Simulation summary

With GGA-PBEsol, we obtain for CrMnIrNi (Pmmm) (remark: not the ground state; doubtful) a bulk modulus K of 308 GPa.

Calculations on Sr3Cu9Si2 (#71) with r2SCAN meta-GGA yield an imaginary dielectric function ε_2 (interband only) at 3 eV of 7.0 and an imaginary dielectric function ε_2 (interband only) at 5 eV of 4.6.